Computed values

When monoclinic Cs3Rb2KI6 (C2/m, #12) is calculated with r2SCAN shifted to the HSE06 gap + SOC, the onset of direct absorption at 1 per μm is 4.70 eV, the calculated onset above band gap is 0.08 eV, the onset of direct absorption at 10 per μm is 5.28 eV, the direct absorption at 589 nm is 0.00 per μm and the efficiency of an ideal solar cell 0.5 μm thick by direct absorption is 0.0 %.
We ran r2SCAN+U shifted to the HSE06 gap on monoclinic CsBa2MoF8 (P2/m, #10) and found that its onset of direct absorption at 1 per μm is 6.70 eV, its calculated onset above band gap is 2.15 eV, its onset of direct absorption at 10 per μm is 7.91 eV, its direct absorption at 589 nm is 0.00 per μm and its efficiency of an ideal solar cell 0.5 μm thick by direct absorption is 0.0 %.
We ran r2SCAN shifted to the HSE06 gap on orthorhombic Cs(HF)(H2PO4) (Pbca, #61) and found that its onset of direct absorption at 1 per μm is 8.58 eV, its calculated onset above band gap is 1.10 eV, its onset of direct absorption at 10 per μm is 9.26 eV, its direct absorption at 589 nm is 0.00 per μm and its efficiency of an ideal solar cell 0.5 μm thick by direct absorption is 0.0 %.
When tetragonal CeCd(AsO4)2 (I-4m2, #119) is calculated with r2SCAN shifted to the HSE06 gap, the onset of direct absorption at 1 per μm is 3.36 eV, the calculated onset above band gap is 0.00 eV, the onset of direct absorption at 10 per μm is 3.46 eV, the direct absorption at 589 nm is 0.00 per μm and the efficiency of an ideal solar cell 0.5 μm thick by direct absorption is 1.9 %.
When monoclinic MgMnP2O7 (C2, #5) is calculated with r2SCAN+U shifted to the HSE06 gap, the onset of direct absorption at 1 per μm is 6.32 eV, the calculated onset above band gap is 0.61 eV, the onset of direct absorption at 10 per μm is 7.95 eV, the direct absorption at 589 nm is 0.00 per μm and the efficiency of an ideal solar cell 0.5 μm thick by direct absorption is 0.0 %.
We ran r2SCAN+rVV10 shifted to the HSE06 gap on monoclinic C8H22I6N2Sn2 (C2/c, #15) and found that its onset of direct absorption at 1 per μm is 3.09 eV, its calculated onset above band gap is 0.10 eV, its onset of direct absorption at 10 per μm is 3.15 eV, its direct absorption at 589 nm is 0.00 per μm and its efficiency of an ideal solar cell 0.5 μm thick by direct absorption is 3.5 %.
When trigonal CsBiHgCl6 (P312, #149) is calculated with r2SCAN shifted to the HSE06 gap + SOC, the onset of direct absorption at 1 per μm is 4.07 eV, the calculated onset above band gap is 0.04 eV, the onset of direct absorption at 10 per μm is 4.09 eV, the direct absorption at 589 nm is 0.00 per μm and the efficiency of an ideal solar cell 0.5 μm thick by direct absorption is 0.0 %.
When Tl2SbF5 (Cmcm) is calculated with r2SCAN+rVV10 shifted to the HSE06 gap, the onset of direct absorption at 1 per μm is 4.60 eV, the calculated onset above band gap is 0.18 eV, the onset of direct absorption at 10 per μm is 4.84 eV, the direct absorption at 589 nm is 0.00 per μm and the efficiency of an ideal solar cell 0.5 μm thick by direct absorption is 0.0 %.
When monoclinic NaVO(AsO4) (P21/c, #14) is calculated with r2SCAN+U shifted to the HSE06 gap, the onset of direct absorption at 1 per μm is 3.37 eV, the calculated onset above band gap is 0.17 eV, the onset of direct absorption at 10 per μm is 5.12 eV, the direct absorption at 589 nm is 0.00 per μm and the efficiency of an ideal solar cell 0.5 μm thick by direct absorption is 1.4 %.
When monoclinic C12H16Br2N2Na2O7S2 (C2, #5) is calculated with r2SCAN+rVV10 shifted to the HSE06 gap, the onset of direct absorption at 1 per μm is 4.61 eV, the calculated onset above band gap is 0.06 eV, the onset of direct absorption at 10 per μm is 5.51 eV, the direct absorption at 589 nm is 0.00 per μm and the efficiency of an ideal solar cell 0.5 μm thick by direct absorption is 0.0 %.
When orthorhombic neodymium oxytungstate (P212121, #19) is calculated with r2SCAN shifted to the HSE06 gap (remark: 4f levels left out), the onset of direct absorption at 1 per μm is 4.91 eV, the calculated onset above band gap is 0.02 eV, the onset of direct absorption at 10 per μm is 5.23 eV, the direct absorption at 589 nm is 0.00 per μm and the efficiency of an ideal solar cell 0.5 μm thick by direct absorption is 0.0 %.
We ran r2SCAN+rVV10 shifted to the HSE06 gap on monoclinic BaSr(CN2)I2 (Cm, #8) and found that its onset of direct absorption at 1 per μm is 5.01 eV, its calculated onset above band gap is 0.30 eV, its onset of direct absorption at 10 per μm is 5.30 eV, its direct absorption at 589 nm is 0.00 per μm and its efficiency of an ideal solar cell 0.5 μm thick by direct absorption is 0.0 %.
When triclinic C6H16Br6N4O4Re (P-1, #2) is calculated with r2SCAN+rVV10 shifted to the HSE06 gap, the onset of direct absorption at 1 per μm is 3.33 eV, the calculated onset above band gap is 0.44 eV, the onset of direct absorption at 10 per μm is 3.93 eV, the direct absorption at 589 nm is 0.00 per μm and the efficiency of an ideal solar cell 0.5 μm thick by direct absorption is 1.5 %.
We ran r2SCAN+U shifted to the HSE06 gap on tetragonal K3V2Br2F5 (I4/mmm, #139) and found that its onset of direct absorption at 1 per μm is 4.65 eV, its calculated onset above band gap is 0.36 eV, its onset of direct absorption at 10 per μm is 5.82 eV, its direct absorption at 589 nm is 0.00 per μm and its efficiency of an ideal solar cell 0.5 μm thick by direct absorption is 0.0 %.
When tetragonal Li6BeZrF12 (I41/amd, #141) is calculated with r2SCAN shifted to the HSE06 gap, the onset of direct absorption at 1 per μm is 8.78 eV, the calculated onset above band gap is 0.04 eV, the onset of direct absorption at 10 per μm is 9.08 eV, the direct absorption at 589 nm is 0.00 per μm and the efficiency of an ideal solar cell 0.5 μm thick by direct absorption is 0.0 %.
When NpH3CPO5 (P-1) is calculated with r2SCAN+rVV10 shifted to the HSE06 gap, the onset of direct absorption at 1 per μm is 4.18 eV, the calculated onset above band gap is 0.50 eV, the onset of direct absorption at 10 per μm is 5.19 eV, the direct absorption at 589 nm is 0.00 per μm and the efficiency of an ideal solar cell 0.5 μm thick by direct absorption is 0.0 %.
We ran r2SCAN+rVV10 shifted to the HSE06 gap on orthorhombic BaCdSiSe4 (Ama2, #40) and found that its onset of direct absorption at 1 per μm is 3.53 eV, its calculated onset above band gap is 0.49 eV, its onset of direct absorption at 10 per μm is 3.87 eV, its direct absorption at 589 nm is 0.00 per μm and its efficiency of an ideal solar cell 0.5 μm thick by direct absorption is 1.3 %.
When monoclinic LiC2O2 (C2/m, #12) is calculated with r2SCAN shifted to the HSE06 gap, the onset of direct absorption at 1 per μm is 4.06 eV, the calculated onset above band gap is 0.36 eV, the onset of direct absorption at 10 per μm is 4.68 eV, the direct absorption at 589 nm is 0.00 per μm and the efficiency of an ideal solar cell 0.5 μm thick by direct absorption is 0.0 %.
We ran r2SCAN+rVV10 shifted to the HSE06 gap on K3Bi2PuS6 (C2/m) and found that its onset of direct absorption at 1 per μm is 3.63 eV, its calculated onset above band gap is 0.91 eV, its onset of direct absorption at 10 per μm is 4.39 eV, its direct absorption at 589 nm is 0.00 per μm and its efficiency of an ideal solar cell 0.5 μm thick by direct absorption is 1.0 %.
We ran r2SCAN+rVV10 shifted to the HSE06 gap on triclinic C16H16N2O5Zn (P-1, #2) and found that its onset of direct absorption at 1 per μm is 4.72 eV, its calculated onset above band gap is 0.02 eV, its onset of direct absorption at 10 per μm is 5.36 eV, its direct absorption at 589 nm is 0.00 per μm and its efficiency of an ideal solar cell 0.5 μm thick by direct absorption is 0.0 %.
We ran r2SCAN+rVV10 shifted to the HSE06 gap on monoclinic ZrBr2Cl6 (C2/c, #15) and found that its onset of direct absorption at 1 per μm is 3.77 eV, its calculated onset above band gap is 0.35 eV, its onset of direct absorption at 10 per μm is 3.91 eV, its direct absorption at 589 nm is 0.00 per μm and its efficiency of an ideal solar cell 0.5 μm thick by direct absorption is 0.7 %.
We ran r2SCAN+rVV10 shifted to the HSE06 gap on orthorhombic C7H5F2NO2 (P212121, #19) and found that its onset of direct absorption at 1 per μm is 4.92 eV, its calculated onset above band gap is 0.06 eV, its onset of direct absorption at 10 per μm is 4.92 eV, its direct absorption at 589 nm is 0.00 per μm and its efficiency of an ideal solar cell 0.5 μm thick by direct absorption is 0.0 %.
We ran r2SCAN shifted to the HSE06 gap on monoclinic Li4MgPoO6 (C2, #5) and found that its onset of direct absorption at 1 per μm is 3.67 eV, its calculated onset above band gap is 0.21 eV, its onset of direct absorption at 10 per μm is 3.96 eV, its direct absorption at 589 nm is 0.00 per μm and its efficiency of an ideal solar cell 0.5 μm thick by direct absorption is 0.6 %.
When monoclinic YVSbO6 (Cc, #9) is calculated with r2SCAN+U shifted to the HSE06 gap, the onset of direct absorption at 1 per μm is 3.00 eV, the calculated onset above band gap is 0.16 eV, the onset of direct absorption at 10 per μm is 3.06 eV, the direct absorption at 589 nm is 0.00 per μm and the efficiency of an ideal solar cell 0.5 μm thick by direct absorption is 3.2 %.